Calculated properties

compound & space group & method & result \\
\hline
TiV$_{2}$Ru & F$\bar{4}$3m, no. 216 & HISS & volume of the conventional unit cell (Z = 4) 215.9 Å³ \\
BaAl$_{2}$PtSi & I4mm, no. 107 & PET-OMAD-S (machine-learned potential) & volume of the conventional unit cell (10 atoms) 206.4 Å³ \\
MgLu3C & Pm-3m & LAK & volume of the conventional unit cell 115.2 Å³; number of formula units Z 1 \\
MgZn$_{2}$O$_{3}$ & C2, no. 5 & rigid-ion Morse (force field) & volume of the conventional unit cell 283.4 Å³; number of formula units Z 4 \\
In3NSb2 & P3m1 & r2SCAN & volume of the conventional unit cell 168.8 Å³; number of formula units Z 1; volume per atom 28.13 Å³ \\
Sn$_{2}$GePb$_{5}$ & Pmm2, no. 25 & PBE & volume of the conventional unit cell 316.9 Å³; number of atoms in the cell 8; volume per atom 39.61 Å³ \\
Mn$_{4}$P$_{6}$N$_{12}$S & I$\bar{4}$3m, no. 217 & r2SCAN & volume of the conventional unit cell (Z = 2) 573.6 Å³ \\
In$_{5}$AlAs$_{2}$Sb$_{4}$ & P3m1, no. 156 & r2SCAN+SOC & volume of the conventional unit cell (12 atoms) 383.0 Å³; volume per atom 31.91 Å³ \\
AlPN$_{2}$ & P$\bar{1}$, no. 2 & r2SCAN & volume of the conventional unit cell 115.0 Å³; number of formula units Z 2 \\
Pd$_{2}$AgGa & P4/mmm, no. 123 & SevenNet-l3i5 (machine-learned potential) & volume of the conventional unit cell (4 atoms) 63.59 Å³ \\
PbFCl-type ZrOS & - & r2SCAN & volume of the conventional unit cell 82.67 Å³; number of formula units Z 2 \\
HgGaSbSe & R3m, no. 160 & SG4 & volume of the conventional unit cell (hexagonal axes, Z = 3) 343.0 Å³; volume per atom 28.58 Å³ \\